Fr2PdBr6 (Fm-3m), (111) surface, 6.2 Å film | r²SCAN | VBM depth below vacuum: 6.35 eV
(010) Mg3Se2S surface (Cc, no. 9) | r2SCAN+rVV10 | VBM depth below vacuum: 6.41 eV
(11-1) TaInSr2O6 surface (C2/m, no. 12), O-terminated, with InTaO2 beneath, from the bulk band edges | r²SCAN | VBM depth below vacuum: 6.21 eV
(010) SnPb4S5 surface (C2/m, no. 12), film 8.3 angstroms in thickness | LDA | VBM depth below vacuum: 4.71 eV
(011) IrGaS surface (Pmn2_1, no. 31), terminated by half a layer of S, with Ga and Ir beneath, from the bulk band edges | r²SCAN | VBM depth below vacuum: 5.58 eV
(001) WYN3 surface (Cmcm, no. 63), film 9.0 angstroms in thickness | HSE | VBM depth below vacuum: 7.08 eV
(001) In2BaO4 surface (P2_1/c, no. 14), O-terminated, with BaIn2O2 beneath, from the bulk band edges | r²SCAN | VBM depth below vacuum: 5.53 eV
(100) ordered CdS0.5Se0.5 surface (Pmmn, no. 59), film 7.8 angstroms in thickness | HSE | VBM depth below vacuum: 5.63 eV
silver(I) metaphosphate (AgPO3) (P2_1/c, no. 14), (001) slab, Ag-terminated, with O beneath, from the bulk band edges | r²SCAN | VBM depth below vacuum: 6.98 eV
(01-15) CrAuS2 surface (R-3m, no. 166), terminated by half a layer of Au, with S beneath, from the bulk band edges | r²SCAN | VBM depth below vacuum: 5.71 eV
(21-2) AsS2 surface (P2_1, no. 4), terminated by 2 S, with half a layer of As4S6, S, AsS (out of AsS2) and AsS beneath, from the bulk band edges | HSE | VBM depth below vacuum: 6.08 eV
Pb5CdO6, two-dimensional (2D) nanosheet | vdW-DF-cx | VBM depth below vacuum: 4.62 eV
(0001) TiPt3O8 surface (R-3m, no. 166) | r2SCAN+rVV10 | VBM depth below vacuum: 7.43 eV
SmMg2H7 (P41212), (001) surface, ending in half a plane of H over Mg, H, SmH3, H, Mg, 2 H, Mg, H, SmH3, H, Mg, 2 H, Mg, H, SmH3, H, Mg and 2 H, from the bulk band edges | HSE (remark: 4f levels left out) | VBM depth below vacuum: 6.84 eV
(10-11) Ba3TeS2 surface (P-3m1, no. 164), terminated by half a layer of Ba, with S, Ba and Te beneath, from the bulk band edges | r2SCAN+rVV10 | VBM depth below vacuum: 3.88 eV
(100) C3H3F3NNaO3S surface (Pnma, no. 62), HF-terminated, with 2 F beneath, from the bulk band edges | r2SCAN+rVV10 | VBM depth below vacuum: 6.70 eV